DFT results

## orthorhombic Rb4PbP2Se8 [Ibam]
r2SCAN+rVV10 results
heat of formation: -0.89 eV per atom

## tetragonal In3Sn [P4/mmm]
DFT (r2SCAN) results
interband ε2 at 0.5 eV: 103
interband ε2 at 0.75 eV: 78
interband ε2 at 1 eV: 37
interband ε2 at 1.25 eV: 27
interband ε2 at 1.5 eV: 32
interband ε2 at 2 eV: 17

## GaAs/In0.0625Ga0.9375As0.625P0.375 on GaAs(001)
HSE06 with spin–orbit coupling results
CBM of In0.0625Ga0.9375As0.625P0.375 relative to GaAs: 0.120 eV
VBM of GaAs relative to In0.0625Ga0.9375As0.625P0.375: 0.121 eV
calculated energy gap of GaAs: 1.304 eV
calculated energy gap of In0.0625Ga0.9375As0.625P0.375: 1.545 eV

## TaW2CN2 [P3m1]
PET-OMat-S (machine-learned potential) results
remark: without LO-TO splitting
highest phonon wavenumber at q = 0 (without LO–TO splitting): 702 cm-1

## tetragonal Hf2Ni2Al [P4/mbm]
DFT (r2SCAN) results
heat of formation: -0.59 eV per atom

## Ba2AgSi [Amm2]
DFT (r2SCAN) results
per-atom electron population of the occupied Ba(5p) states: 6.0
DOS-weighted average of E − EF over occupied Ba 5p states: -14.27 eV
per-atom electron population of the occupied Ag(4d) states: 9.8
DOS-weighted average of E − EF over occupied Ag 4d states: -5.17 eV
per-atom electron population of the occupied Si(3p) states: 4.0
DOS-weighted average of E − EF over occupied Si 3p states: -1.56 eV

## Sr3ZnPdO6 [R-3c], interstitial O
r2SCAN with HSE06 band edges results
unpaired-electron count n_unp at a net charge of +1: 1
unpaired-electron count n_unp at a net charge of 0: 0.00
unpaired-electron count n_unp at a net charge of -1: 1
unpaired-electron count n_unp at a net charge of -2: 0.00

## a-Si-La-B-Zr-O-N (cation ratio Si:La:B:Zr = 59:21:15:5, N/(N+O) = 0.4)
DFT (r2SCAN) results
remark: a learned potential made the glass
static k value: 11.0